First-principles data

Q: What does linear response in PBEsol give for antiperovskite Cr₃GaN in Pm3̄m?
A: The electron-phonon coupling λ is 0.56.